[r²SCAN+D3(BJ)-ATM] Rb2TlInO4 in P2/m, monoclinic, (010) plane strained biaxially by -1%: lowest optical phonon at the zone centre (negative if imaginary) = 77.93 cm⁻¹, mean electronic relative permittivity = 4.195, long-wavelength refractive index (mean over directions) = 2.048
[r2SCAN meta-GGA] RbCo2Se3 in Cmcm, orthorhombic: net moment = 0.00 μB/atom